Calculated properties

SrYAgSe3 (Cmcm) by hybrid DFT (HSE06) -> volume of the conventional unit cell 618.6 Å³, number of atoms in the cell 24, volume per atom 25.78 Å³
Ta2Ir5RuAl4 (I4/mmm) by HISS -> unit-cell volume (24 atoms) 333.2 Å³
CuSnAsTe (R3m) by DFT (LDA) -> unit cell volume (hexagonal axes) 316.9 Å³, number of formula units Z 3
Ti3Mo4 (I4/mmm) by PET-MAD-S 1.6 (machine-learned potential) -> unit cell volume (14 atoms) 226.8 Å³
Sr2TiNbO6 (P4/mmm) by PET-OMat-S (machine-learned potential) -> unit-cell volume 130.2 Å³, number of formula units Z 1
CaMnSi (P4/nmm) by DFT (r2SCAN) -> volume of the conventional unit cell 124.3 Å³, number of formula units Z 2
Y2Sc3Al3N8 (Pmm2) by PET-OMat-S (machine-learned potential) -> cell volume 181.6 Å³, number of atoms in the cell 16
PbHfO3 (Amm2) by DFT (r2SCAN) -> cell volume 141.8 Å³, number of formula units Z 2
SnSrTi2O6 (P4/mmm) by MACE-MPA-0 (machine-learned potential) -> unit-cell volume (Z = 1) 122.7 Å³
Ir3AuAlB7 (Pm) by DFT (PBEsol) -> conventional cell volume 126.5 Å³, number of atoms in the cell 12, volume per atom 10.54 Å³
Fe4Co (I4/m) by PET-OMat-S (machine-learned potential) -> unit cell volume (10 atoms) 115.4 Å³, volume per atom 11.54 Å³
YZn5 (P6/mmm) by AM05 -> unit cell volume 96.28 Å³, number of atoms in the cell 6, volume per atom 16.05 Å³